Calculations on monoclinic CaLaIrGe₂ (#12) with DFT (r2SCAN) yield a cell volume V (20 atoms) of 455.6 Å³. Calculations on ZrTiNbN3 (Imm2) with TM yield a cell volume V (12 atoms) of 129.2 Å³. With r²SCAN+U, we obtain for monoclinic CoNbO₄ (#12) a cell volume V (Z = 4) of 282.2 Å³. Calculations on triclinic Sr₃LaWN₅ (#2) with DFT (r2SCAN) yield a cell volume V of 724.0 Å³ and a number of formula units Z of 4. With DFT (PBEsol), we obtain for LaNbO4 (F-43m) a cell volume V of 847.0 Å³ and a number of formula units Z of 4. Calculations on tetragonal NaSmS₂ (#123) with DFT (PBE) yield a cell volume V (4 atoms) of 93.53 Å³ and a volume per atom of 23.38 Å³. Calculations on orthorhombic TbBeSi₂ (#63) with DFT (PBE) yield a cell volume V (16 atoms) of 263.7 Å³. With DFT (PBEsol), we obtain for GdCo3Pt2 (P6/mmm) a cell volume V (Z = 1) of 91.74 Å³ and a volume per atom of 15.29 Å³. With rev-vdW-DF2, we obtain for orthorhombic CCl₂F₂ (#43) a cell volume V (Z = 8) of 789.2 Å³. With mBEEF, we obtain for ZrSn2CuN (P4/mmm) a cell volume V (5 atoms) of 92.70 Å³. Calculations on tetragonal VMoCo₆ (#123) with DFT (r2SCAN) yield a cell volume V (Z = 1) of 88.24 Å³. With hybrid DFT (HSE06), we obtain for orthorhombic NiGe₂ (#58) a cell volume V of 91.11 Å³ and a number of atoms in the cell of 6. With DFT (PBE), we obtain for orthorhombic ScIrSi (#62) a cell volume V of 193.1 Å³ and a number of formula units Z of 4. Calculations on trigonal Cd₂Fe₂Ta₂O₉ (#165) with PBE+U yield a cell volume V of 376.5 Å³ and a number of formula units Z of 2. Calculations on monoclinic HfWNb₂N₄ (#10) with DFT-LDA yield a cell volume V of 83.20 Å³ and a number of formula units Z of 1. Calculations on zincblende ZnS with Stillinger-Weber (force field) yield a cell volume V of 158.0 Å³ and a number of atoms in the cell of 8. With PET-MAD-S 1.6 (machine-learned potential), we obtain for Ga2PAs (P3m1) a cell volume V of 257.8 Å³, a number of formula units Z of 3 and a volume per atom of 21.48 Å³. Calculations on monoclinic SiO₂ (#6) with DFT (r2SCAN) yield a cell volume V (24 atoms) of 362.2 Å³. Calculations on cubic Ba₂ZrSnO₆ (#225) with WC yield a cell volume V (Z = 4) of 578.3 Å³. Calculations on monoclinic Li₂CO₃ (#9) with r²SCAN0 yield a cell volume V of 218.2 Å³ and a number of atoms in the cell of 24. Calculations on rhombohedral SrSnN₂ (#166) with DFT (r2SCAN) yield a cell volume V (hexagonal axes) of 173.5 Å³ and a number of atoms in the cell of 12. With r²SCAN+D3(BJ), we obtain for monoclinic WMo₄S₁₀ (#8) a cell volume V of 536.2 Å³ and a number of formula units Z of 2. With DFT (r2SCAN), we obtain for Zr63Ru (Im-3m) a cell volume V (128 atoms) of 2949 Å³. With PET-OMat-S (machine-learned potential), we obtain for Al2B2N3Sb (P3m1) a cell volume V (8 atoms) of 91.18 Å³.